Simulation summary

formula, space group, theory, result
sodalite-type Ca4Al6WO16, I-43m, DFT (r2SCAN), volume of the unit cell 819.7 Å³; number of formula units Z 2
germanium phosphide, Fm-3m, r²SCAN+rVV10, cell volume V (Z = 4) 135.3 Å³; volume per atom 16.91 Å³
V2Ir, I4/mmm, DFT (r2SCAN), unit cell volume 80.43 Å³; number of formula units Z 2
Mg3Hg2ZnS6, P3m1, PET-OMAD-S (machine-learned potential), volume of the unit cell (12 atoms) 274.4 Å³
NiPbO3, R-3, MACE-MPA-0 (machine-learned potential), unit-cell volume (hexagonal axes) 482.2 Å³; number of formula units Z 6
Ga6O, R-3m, DFT (r2SCAN), unit cell volume (hexagonal axes) 857.0 Å³; number of formula units Z 6
trizinc diantimonide, Pn-3m, PW91, volume of the unit cell 260.5 Å³; number of atoms in the cell 10
Pb4Sn4Se2TeS5, Pm, DFT (PBEsol), volume of the unit cell (16 atoms) 419.9 Å³
La2Pd6In, P-3m1, SOGGA, unit-cell volume 173.0 Å³; number of atoms in the cell 9; volume per atom 19.23 Å³
Fe2CoIr, Imm2, r²SCAN+rVV10, unit cell volume 99.36 Å³; number of formula units Z 2; volume per atom 12.42 Å³
Ca5Ga2As6, Pbam, DFT (r2SCAN), volume of the unit cell 621.1 Å³; number of atoms in the cell 26; volume per atom 23.89 Å³
lead metaniobate, R3m, DFT (PBEsol), "volume of the conventional unit cell (hexagonal axes, 27 atoms) 376.9 Å³"
CdZn3Se4, P3m1, PBE+D3, cell volume V 196.8 Å³; number of formula units Z 1
osmium disilicide, Cmce, MACE-MPA-0 (machine-learned potential), unit-cell volume 691.1 Å³; number of formula units Z 16; volume per atom 14.40 Å³
BaCaNi2Si2, P4mm, rev-vdW-DF2, volume of the conventional unit cell 132.5 Å³; number of atoms in the cell 6
KLa2NbO6, C2/m, DFT (r2SCAN), conventional cell volume (40 atoms) 631.6 Å³
Co2PdPtFe8, C2/m, MACE-MPA-0 (machine-learned potential), cell volume (24 atoms) 302.2 Å³
LaCuOTe, P4/nmm, HSE06+D3, unit cell volume 154.5 Å³; number of formula units Z 2; volume per atom 19.31 Å³
Sr6Au3Zn, P2_1/m, DFT (r2SCAN), unit cell volume (20 atoms) 712.2 Å³; volume per atom 35.61 Å³
RbNaPdH2, P4/nmm, DFT (r2SCAN), unit-cell volume 190.8 Å³; number of atoms in the cell 10
Bi2Po2S, R-3m, r²SCAN+rVV10, cell volume V (hexagonal axes) 495.0 Å³; number of formula units Z 3
Ca12Zn6Al, Im-3, DFT (r2SCAN), cell volume (Z = 2) 1137 Å³; volume per atom 29.93 Å³
BaSn2PAs, P4mm, PET-MAD-S 1.6 (machine-learned potential), conventional cell volume (5 atoms) 175.0 Å³
Pb2TiSnO6, P4/mmm, DFT (PBE), unit-cell volume (Z = 1) 132.5 Å³